With r²SCAN, we obtain for PtPd6Ti2 in C2/m, monoclinic a C44 of 104 GPa, a C55 of 68.1 GPa, a C66 of 97.5 GPa, a C15 of 24.8 GPa, a C25 of 9.1 GPa and a C35 of -34.8 GPa.
With r²SCAN, we obtain for SnCuMg2 in P21/m, monoclinic a C11 of 109 GPa, a C12 of 47.9 GPa, a C13 of 42.9 GPa, a C22 of 118 GPa, a C23 of 38.4 GPa and a C33 of 69.7 GPa.
With r2SCAN+U, we obtain for Cr2GaBaO8 in P-3, trigonal a C15 of 0.3 GPa.
Calculations on Y2CrO6 in I-42m with r²SCAN yield a C11 of 180 GPa, a C12 of 108 GPa, a C13 of 104 GPa, a C33 of 210 GPa, a C44 of 8.3 GPa and a C66 of 76.4 GPa.
With r²SCAN, we obtain for RhMnBi2O8 in Cmmm, orthorhombic a C11 of 381 GPa, a C12 of 19.1 GPa, a C13 of 167 GPa, a C22 of 340 GPa, a C23 of 94.2 GPa and a C33 of 357 GPa.
With r2SCAN+U, we obtain for CaLaFeTaO6 in Pc a C11 of 239 GPa, a C12 of 113 GPa, a C13 of 119 GPa, a C22 of 205 GPa, a C23 of 129 GPa and a C33 of 253 GPa.
Calculations on Ca2SeS in P4/mmm with r²SCAN yield a C11 of 106 GPa, a C12 of 40.6 GPa, a C13 of 21.7 GPa, a C33 of 126 GPa, a C44 of 32.6 GPa and a C66 of 51.8 GPa.
With r²SCAN, we obtain for Ba4PdZn3 in Pmm2 a C11 of 42.9 GPa, a C12 of 17.8 GPa, a C13 of 15.6 GPa, a C22 of 32.0 GPa, a C23 of 17.4 GPa and a C33 of 18.0 GPa.